DFT results

NaInO2 (R-3m) / PBE+U / unit cell volume (hexagonal axes): 191.8 Å³ / number of atoms in the cell: 12 / volume per atom: 15.98 Å³
CaPtSi (P4/nmm) / DFT-PBEsol / unit cell volume: 119.4 Å³ / number of formula units Z: 2
LiBaSb (P63/mmc) / DFT-HSE06 / unit cell volume (Z = 2): 190.5 Å³
TcCo2RhP2 (Pmn21) / r2SCAN+rVV10 / unit cell volume (Z = 2): 139.6 Å³ / volume per atom: 11.63 Å³
Gd2NiSi2 (C2/m) / DFT-PBE / unit cell volume: 389.0 Å³ / number of formula units Z: 4
MgZnSnSe4 (Aem2) / PET-MAD-S 1.6 (machine-learned potential) / unit cell volume (28 atoms): 761.6 Å³ / volume per atom: 27.20 Å³
IrRhZnAl (F-43m) / SevenNet-l3i5 (machine-learned potential) / unit cell volume (16 atoms): 220.7 Å³ / volume per atom: 13.79 Å³
AsP (P21/m) / r2SCAN+D3(BJ) / unit cell volume: 91.51 Å³ / number of atoms in the cell: 4